DFT results

Compound, Space group, System, measured, Method, Remark, Result
Ba₃In(BO₃)₃, #148, evaluated at temperature T = 600 K, -, r2SCAN, -, frequency at which the normalised accumulated lattice thermal conductivity for 100 nm crystallites reaches 50% 47 1/cm; frequency at which the normalised accumulated lattice thermal conductivity for 100 nm crystallites reaches 90% 126 1/cm
RhPtCuIn, #216, -, -, r2SCAN, -, modulus of rigidity 57.0 GPa; Young's modulus E 155 GPa; Poisson ratio 0.36; ρ 13.2 g/cm3; inverse volume compressibility 189 GPa; universal anisotropy index (5G_V/GR + KV/KR − 6) 2.2
Ba₂Ru₂P₂N, #12, -, -, r2SCAN, -, second-order elastic constant C44 51.2 GPa; second-order elastic constant C55 41.9 GPa; second-order elastic constant C66 49.6 GPa; second-order elastic constant C15 -5.3 GPa; second-order elastic constant C25 12.9 GPa; second-order elastic constant C35 -6.2 GPa
Mn2GaGe, P21, (10-1) surface, -, r2SCAN, -, WF 4.64 eV
SbP₄O₁₂, #4, -, -, r2SCAN shifted to the HSE06 gap, -, refractive index along the b axis at 589 nm 1.33; refractive index n for 589 nm light polarised at 44° to the c axis 1.45; refractive index at 589 nm for light polarized at 43° to a 1.47
BaCuAsF, #129, -, -, r2SCAN, -, unscreened Drude ħω_p 3.36 eV; minimum unscreened plasma energy over polarizations 0.22 eV; lowest plasmon energy 1.52 eV; energy width of the transparent range above the plasmon 0.47 eV; solar-weighted absorptance of an optically thick sample 65 %; visible light transmittance of a 10 nm film 71 %
PtPdGe4, P4/mmm, -, -, r2SCAN, -, lowest zone-center optical phonon frequency (negative if imaginary) 55.65 1/cm
Cs₄Li₂BiSb, #187, -, -, r2SCAN+rVV10, -, formation energy from the elements -0.54 eV/atom
Ag₇BiSe₆, #146, -, -, r2SCAN, -, N(EF) 0.65 per eV per atom
La₂ScInO, #123, -, -, MACE-MPA-0 (machine-learned potential), -, lowest zone-center optical phonon frequency (negative if imaginary) 60.41 1/cm
La₂FeRu₂, #71, -, -, r2SCAN, -, N(EF) 0.48 per eV per atom
MgNi₄Ga₃, #166, -, -, r2SCAN, -, density of states N(E) averaged over approximately EF ± 0.4 eV 0.464 states/eV per atom
Sr2InHfO6, P21/c, -, -, r2SCAN, -, average net Bader charge per Sr atom 1.63 e; average net Bader charge per In atom 1.98 e; average net Bader charge per Hf atom 2.65 e; average net Bader charge per O atom -1.31 e
CaY₂Te₄, #10, evaluated at temperature T = 300 K, -, r2SCAN+rVV10, -, median mean free path of heat carriers 26 nm; median phonon group velocity (heat-carrying modes) 1.6 km s⁻¹; median heat-carrier lifetime 18 ps
MgSnBr₆, #148, (0001) plane strained biaxially by -3%, -, PBEsol, -, volume 27.0 A^3/atom
Y₃NbN₄, #65, -, -, r2SCAN+SOC, -, density of states N(E) averaged over approximately EF ± 0.2 eV 0.239 states/eV per atom
hcp erbium metal, -, "(101̄1) slab, Er-terminated, with Er beneath", -, r2SCAN, -, outward relaxation of surface Er atoms relative to the slab center -0.10 angstrom
rubidium monofluorophosphate (Rb₂PO₃F), #62, -, -, r2SCAN, -, second-order elastic constant C11 51.6 GPa; second-order elastic constant C12 17.5 GPa; second-order elastic constant C13 18.5 GPa; second-order elastic constant C22 50.0 GPa; second-order elastic constant C23 19.2 GPa; second-order elastic constant C33 52.9 GPa
La2ScPt4Ge3, P-4m2, -, -, r2SCAN, -, free-carrier plasma frequency 3.35 eV; rms electron group velocity at EF 3.23 ×10⁵ m/s; interconnect figure of merit ρλ 16.5 ×10⁻¹⁶ Ω m²; min. plasma freq. 2.78 eV; plasma frequency along the direction where it is highest 3.60 eV; ρλ product along the best axis 14.0 ×10⁻¹⁶ Ω m²
"indium-germanium-tellurium-sulfur glass (18 at.% In, 31 at.% Ge, 10 at.% Te and 41 at.% S)", -, -, -, r2SCAN+rVV10, a learned potential made the glass, mass density 4.537 g/cm3; elastic modulus 36.591 GPa; mean number of nearest neighbours 3.227; bond length (mean) 2.542 angstrom; formation energy per atom -0.277 eV/atom
Tb3Rh3Ga8, Immm, -, -, r2SCAN, -, modulus of rigidity 55.9 GPa; Young's modulus E 142 GPa; Poisson ratio 0.27; ρ 8.93 g/cm3; inverse volume compressibility 105 GPa; universal anisotropy index (5G_V/GR + KV/KR − 6) 0.21
lithium cobalt arsenate (LiCoAsO₄), #62, -, -, r2SCAN+U, -, electron effective mass along the c axis 0.44 m₀; me* along a 0.52 m₀; electron mass parallel to the b-axis 0.52 m₀
Fe₇Zn, #139, "(101) slab, Fe-terminated, with Fe, Fe, Fe, Fe, Fe and Fe beneath", -, r2SCAN, -, WF 4.04 eV
LaNiCuSi₂, #129, "(100) slab, 6.1 Å thick film", -, optPBE-vdW, -, WF 3.96 eV
4H-SiC, P63mc, C on Si's site next to Cl on C's site, -, HSE06, C_Si–Cl_C can rearrange into a lower defect, pairing energy for Fermi energy at the valence band edge (positive = bound) 1.54 eV; pairing energy for Fermi energy at mid-gap (positive = bound) 2.20 eV; pairing energy for neutral defects (positive = bound) 2.53 eV
Sr₂CaZn, #99, -, -, r2SCAN, -, average net Bader charge per Sr atom 0.69 e; average net Bader charge per Ca atom 0.56 e; average net Bader charge per Zn atom -1.94 e
CaCu₂In₂, #12, -, -, r2SCAN, -, second-order elastic constant C46 1.3 GPa
Fm-3m TaN(100) on R-3m RbHoS2(10-14), -, -, -, r2SCAN+rVV10, -, shortest nearest-neighbor distance across the interface 2.31 angstrom; interfacial dipole energy 0.539 eV
NpIClF, R3m, -, -, HSE06, -, computed minimum vertical gap between the valence and conduction bands 3.51 eV
B2 PdBe, -, -, density = 8.54 g/cm³ (X-ray density), r2SCAN, -, ρ 8.62 g/cm3
BaPdF₄, #140, -, -, HSE06, -, computed minimum vertical gap between the valence and conduction bands 3.76 eV; computed electronic band gap Eg with SOC included 3.71 eV
1T-hafnium disulphide, -, "scandium atom occupying a hafnium lattice site, optimal growth conditions for forming the defect", -, r2SCAN+rVV10 with HSE06 band edges, -, midgap formation energy 0.35 eV